[r2SCAN+rVV10] Hg1 In2 P4 S12 (space group P2, no. 3): unit-cell volume = 430.2 Å³, number of formula units Z = 1
[r2SCAN+U] Ni1 O2 Rb1 (space group Pbca, no. 61): unit-cell volume = 1027 Å³, number of formula units Z = 16
[DFT-PBE] Fe1 Ge2 Re3 Sm1 (space group Pnnm, no. 58): unit-cell volume (Z = 4) = 470.4 Å³
[DFT-PBEsol] Co1 Ni4 Si3 Y2 (space group P-4m2, no. 115): unit-cell volume = 143.7 Å³, number of atoms in the cell = 10
[DFT-PBE] Cu1 Ta1 (space group R-3m, no. 166): unit-cell volume (hexagonal axes, Z = 3) = 94.31 Å³
[DFT-PBEsol] GeSi2C2Sn (space group Imm2): unit-cell volume = 184.7 Å³, number of formula units Z = 2, volume per atom = 15.39 Å³
[rev-vdW-DF2] ZrI2Cl (space group Amm2): unit-cell volume = 559.9 Å³, number of formula units Z = 4, volume per atom = 34.99 Å³
[DFT-r2SCAN] FeB (iron monoboride) (space group Cmcm, no. 63): unit-cell volume = 64.48 Å³, number of formula units Z = 4
[PET-MAD-S 1.6 (machine-learned potential)] ordered SrIrSi2.5Ge0.5 (space group Amm2, no. 38): unit-cell volume = 372.1 Å³, number of atoms in the cell = 20
[r2SCAN+rVV10] Cl2 Nb1 O2 Tl1 (space group Amm2, no. 38): unit-cell volume (12 atoms) = 255.8 Å³
[rigid-ion Morse (force field)] Sn2GeSiO8 (space group P3m1): unit-cell volume (12 atoms) = 280.4 Å³
[r2SCAN+SOC] WPd3 (space group P63/mmc): unit-cell volume = 119.0 Å³, number of formula units Z = 2
[r2SCAN+D4] H2 O4 Si1 Zn1 (space group P2/c, no. 13): unit-cell volume = 158.4 Å³, number of formula units Z = 2
[DFT-r2SCAN] H11 Mg2 Ta7 (space group C2/m, no. 12): unit-cell volume = 380.4 Å³, number of formula units Z = 2
[DFT-HSE06] Ag2 Cl6 K1 Y1 (space group R-3, no. 148): unit-cell volume (hexagonal axes) = 926.1 Å³, number of atoms in the cell = 30
[DFT-r2SCAN] CaAg2GeS4 (space group I222): unit-cell volume (16 atoms) = 349.9 Å³